r²SCAN+rVV10 predicts that Cs2PbBi2 (No. 72) has a total magnetic moment per formula unit of 0.00 μB.